Computed values

We ran r2SCAN+rVV10 on Fm-3m HfB12(100) on R-3c LaCuO3(11-20) and found that its work of separation is 3.89 J/m², its shortest distance across is 1.40 Å and its contact potential is -1.82 eV.